DFT results

formula	space group	functional	ratio of absorption cross-section to particle volume for a small sphere suspended in water at wavelengths of 400 to 700 nm [μm²/μm³]	ratio of absorption cross-section to particle volume for a small sphere suspended in water at wavelengths of 700 to 1350 nm [μm²/μm³]
MgTa4Ru5	P4/mmm, no. 123	DFT (r2SCAN)	7.8	5.1
SrCa5Mg3	P63/mcm, no. 193	DFT (r2SCAN)	58	4.5
ScAgSn2	P4/mmm	DFT (r2SCAN)	15	4.7
Fe2Ge3	R-3c	DFT (r2SCAN)	8.1	2.9
Zr2CuAg	Pmma, no. 51	DFT (r2SCAN)	12	4.3
Ba2ScPd4Sb3	P-4m2, no. 115	DFT (r2SCAN)	21	7.9
CuZnGa4	I4/mcm, no. 140	DFT (r2SCAN)	5.1	1.8
Sc3Au2Al	P4/mmm, no. 123	DFT (r2SCAN)	21	6.8
La2Pd5Zn12	R-3m, no. 166	DFT (r2SCAN)	22	3.6
Ba2SrGeO	P4/mmm, no. 123	r2SCAN+rVV10	17	5.5
ScRh2Ga	P4/mmm, no. 123	DFT (r2SCAN)	13	4.6
Nb2VZn	P4/mmm, no. 123	DFT (r2SCAN)	10	3.9
ScTa2Ru	Immm	DFT (r2SCAN)	9.3	4.4
Nb3Ni3Rh2	Pmmm, no. 47	DFT (r2SCAN)	9.2	2.7
CaMg5	Cmmm, no. 65	DFT (r2SCAN)	15	2.1
In6GaSn2	C2/m	DFT (r2SCAN)	4.3	1.2
Zr2CrCoIr2Al2	P-4m2, no. 115	DFT (r2SCAN)	8.3	3.3
NbNi9Ge2	P4/mmm, no. 123	DFT (r2SCAN)	12	2.6
Pd16S7	I-43m, no. 217	DFT (r2SCAN)	18	5.8
MgZn2Al2	I4/mmm, no. 139	DFT (r2SCAN)	6.1	3.6
BaAgZn2	R3m	DFT (r2SCAN)	33	5.2
ScRh3Zn2	P-3m1, no. 164	DFT (r2SCAN)	16	7.0
IrPtGe4	I41/amd, no. 141	DFT (r2SCAN)	17	4.5
CrMn2Ru	P4/mmm, no. 123	DFT (r2SCAN)	9.9	5.4
SrCaAg4In2	R-3m, no. 166	DFT (r2SCAN)	37	4.6
VIrSi	P-6m2, no. 187	DFT (r2SCAN)	10	4.2
Na6Au2Ga	R-3m, no. 166	DFT (r2SCAN)	30	9.9
BaCu9Ge4	I4/mcm, no. 140	DFT (r2SCAN)	16	3.8
DyRhZn	Pnma, no. 62	DFT (r2SCAN)	14	5.2
Tb4SiBr6	Pbam, no. 55	r2SCAN+rVV10	17	9.2
Mg6Pd5Zn	Immm	DFT (r2SCAN)	29	1.6
Nb2AuC	R-3m, no. 166	DFT (r2SCAN)	13	5.1